ordered Mg₁.₅Cd₀.₅RhCuSb₂ (Pm), (100) facet by r2SCAN (remark: on the RhCdSb side of (100), next to Rh) → r2SCAN activation energy for dissociation of adsorbed H₂ 0.05 eV, ETS for H₂ dissociation in r2SCAN -0.25 eV, H₂ dissociated-state energy with the fragments next to each other (r2SCAN meta-GGA) -0.42 eV